Within PET-OMAD-S (machine-learned potential), trigonal Ga3AlPAs3 [P3m1] is found to have a unit cell volume of 176.8 Å³ and a number of formula units Z of 1. Within PBEsol, trigonal ordered Ge0.5Si0.5C [P3m1] is found to have a volume of the conventional unit cell (12 atoms) of 133.3 Å³. Rb2ScPu3O12 [C2/m] was studied in r2SCAN+U, where its unit cell volume (Z = 2) equals 641.2 Å³. trigonal B3As2Sb [P3m1] was studied in PET-OMAD-S+D3(BJ) (machine-learned potential), where its unit cell volume (6 atoms) equals 87.73 Å³ and its volume per atom equals 14.62 Å³. Na5Al2 [R-3m] was studied in LDA, where its cell volume (hexagonal axes) equals 530.4 Å³ and its number of atoms in the cell equals 21. Within optB88-vdW, SnSi3 [P3m1] is found to have a volume of the conventional unit cell of 96.16 Å³, a number of atoms in the cell of 4 and a volume per atom of 24.04 Å³. triclinic Cd16Ge16N31H [P1] was studied in r2SCANh, where its unit cell volume (Z = 1) equals 837.1 Å³. Within HSE06, KScO2 [R-3m] is found to have a unit cell volume (hexagonal axes) of 164.0 Å³, a number of atoms in the cell of 12 and a volume per atom of 13.67 Å³. monoclinic SrLaScTiO6 [Pc] was studied in r2SCAN+U, where its volume of the conventional unit cell equals 252.6 Å³ and its number of formula units Z equals 2. monoclinic Ba3Cr2O8 (barium chromate(V)) [C2] was studied in r2SCAN+U, where its unit cell volume (Z = 2) equals 407.9 Å³ and its volume per atom equals 15.69 Å³. orthorhombic LiO3 (lithium ozonide) [Fdd2] was studied in r2SCAN, where its cell volume equals 380.5 Å³ and its number of formula units Z equals 8. Na4CTe6O [P-62m] was studied in PBE, where its unit cell volume (Z = 1) equals 354.9 Å³. Within r2SCAN, tetragonal CoPdSn4 [P4/mmm] is found to have a unit cell volume of 125.6 Å³ and a number of formula units Z of 1. Within WC, TlTeS [P1] is found to have a unit cell volume of 170.0 Å³, a number of atoms in the cell of 6 and a volume per atom of 28.33 Å³. β1-trinickel silicide was studied in PBEsol, where its conventional cell volume (4 atoms) equals 41.46 Å³. La4Ni3Ga [Pmm2] was studied in r2SCAN, where its unit cell volume (Z = 1) equals 193.8 Å³. Within r2SCAN+U+rVV10, Mn5Cl8 [P-3m1] is found to have a unit cell volume (13 atoms) of 293.3 Å³. Within r2SCAN, Ca5Au4Mg [P4/mmm] is found to have a unit-cell volume (Z = 1) of 250.3 Å³ and a volume per atom of 25.03 Å³. Within HISS, monoclinic Ta2GaB [Cm] is found to have a cell volume of 117.8 Å³, a number of formula units Z of 2 and a volume per atom of 14.72 Å³. Within r2SCAN+rVV10, Li8Pr7Ge10 [Cmmm] is found to have a unit-cell volume of 1033 Å³ and a number of formula units Z of 2. orthorhombic MgVO3 [Cmcm] was studied in PBEsol, where its conventional cell volume equals 277.2 Å³ and its number of formula units Z equals 4. tetragonal NbV4CrAu2 [P-4m2] was studied in r2SCAN, where its unit cell volume equals 121.8 Å³ and its number of atoms in the cell equals 8. Within r2SCAN+D3(BJ), tetragonal Na2TlNbO4 [I-42m] is found to have a unit cell volume (Z = 2) of 258.4 Å³. Within PET-OMat-S (machine-learned potential), zinc-blende InSb [F-43m] is found to have a conventional cell volume of 292.0 Å³ and a number of atoms in the cell of 8.